Simulation summary

formula, symmetry, functional, result
Ca2Cu6As5, I4/mmm, r2SCAN meta-GGA, volume of the conventional unit cell (26 atoms) 444.3 Å³
tetragonal Fe2Ni5Cu, "P4/mmm, #123", r2SCAN meta-GGA, volume of the conventional unit cell (Z = 1) 87.84 Å³
monoclinic Cu3Te4, "C2/m, #12", r2SCAN meta-GGA, volume of the conventional unit cell (Z = 2) 361.8 Å³
orthorhombic Si2GeO6, "C222, #21", rigid-ion Morse (force field), volume of the conventional unit cell (18 atoms) 268.0 Å³; volume per atom 14.89 Å³
La2Al2Se, R-3m, GGA-PBEsol, "volume of the conventional unit cell (hexagonal axes, 15 atoms) 387.0 Å³"
tetragonal TaTi5Co2, "P-4m2, #115", GGA-PBEsol, volume of the conventional unit cell (Z = 1) 116.1 Å³; volume per atom 14.51 Å³
cubic MgNbZn2, "Fm-3m, #225", TPSS, volume of the conventional unit cell 256.3 Å³; number of atoms in the cell 16; volume per atom 16.02 Å³
alpha-As, -, optB86b-vdW, volume of the conventional unit cell (hexagonal axes) 131.4 Å³; number of atoms in the cell 6
KZr3Se4, P-6m2, r2SCAN meta-GGA, volume of the conventional unit cell 179.0 Å³; number of formula units Z 1
NbBe2H9, P1, PBE0, volume of the conventional unit cell 98.04 Å³; number of atoms in the cell 12
chalcopyrite-type CuPN2, -, r2SCAN+rVV10, volume of the conventional unit cell (Z = 4) 152.0 Å³; volume per atom 9.500 Å³
monoclinic Hf2Zr3S10, "C2/m, #12", GGA-PBE, volume of the conventional unit cell 597.2 Å³; number of formula units Z 2